DFT results

Q: What does GGA-PBEsol give for RuIr (R-3m)?
A: The cell volume (hexagonal axes, Z = 3) is 82.22 Å³ and the volume per atom is 13.70 Å³.

Q: What does PET-OMat-S (machine-learned potential) give for Yb₄SiSe₃ (I4/mmm)?
A: The cell volume (16 atoms) is 365.6 Å³ and the volume per atom is 22.85 Å³.